DFT results

Compound; Symmetry; Case; Theory; Result
zinc-blende GaSb; F-43m; Be on Ga's site next to Si on Sb's site; HSE06 hybrid DFT; binding energy (positive if they attract) (Be_Ga(-1) + Si_Sb(-1) → Be_Ga–Si_Sb(-2)) -0.50 eV
BaAg5Al7; Imm2; -; r2SCAN meta-GGA; bulk modulus 79 GPa
ZnCdHg2S4 (001) surface; I-42m; -; r²SCAN+rVV10; surface ionization energy 5.88 eV
TiTaWRh; P4mm; -; r2SCAN meta-GGA; "interband ε2 (0.5 eV) 73; interband ε2 (0.75 eV) 63; interband ε2 (1 eV) 53; interband ε2 (1.25 eV) 47; interband ε2 (1.5 eV) 42; interband ε2 (2 eV) 33"